Calculations on Cd2Pb3SnS6 (P3m1) with PBEsol yield an elastic Debye temperature of 240.8 K.
Calculations on Sn4PdNiRu2Ta4 (No. 82) with HSE12s yield an elastic Debye temperature of 332.4 K.